Simulation summary

| Compound | Symmetry | Functional | Re εr at 633 nm wavelength | Imaginary part of the relative permittivity at 633 nm |
|---|---|---|---|---|
| Sr2CaMg5 | I4/mmm | DFT (r2SCAN) | -9.8 | 11 |